formula	symmetry	system	theory	calculated bandgap [eV]
La2CuSi	Pmm2	-	DFT-HSE06	0.00
MnNbF6	P-1	-	DFT-HSE06	2.35
La2NaTe4Tl	P2/m	-	GW (G₀W₀@PBE)	1.64
C8F4N2	P2_12_12_1	-	DFT-HSE06	4.21
NaAgCdSeS	P3m1	-1.5% uniaxial strain along [1-100]	DFT-HSE06	0.70
S4Y2Zn	Fd-3m	-	DFT-HSE06	1.64
Cu2O4Ru	P2/m	-	DFT-r2SCAN	0.00
Ba2Mg12Ag7	P-6	-	DFT-r2SCAN	0.00